DFT results

SrNbAsO₆ (P312) was studied in MACE-MPA-0 (machine-learned potential), where its unit cell volume (9 atoms) equals 126.7 Å³. Within r²SCAN+rVV10, SnF3 (P-1) is found to have a unit cell volume (Z = 2) of 114.4 Å³.